## Ti2PdC (titanium palladium carbide) (P63/mmc, #194)
r²SCAN results
incompressibility: 182 GPa